Simulation summary

Crystal; Space group; Functional; avg. Bader vol. (Sc) [Å3]; avg. Bader vol. (Mn) [Å3]; avg. Bader vol. (Sn) [Å3]
Sc6MnSn2; P-62m; r²SCAN; 14.4; 38.9; 40.9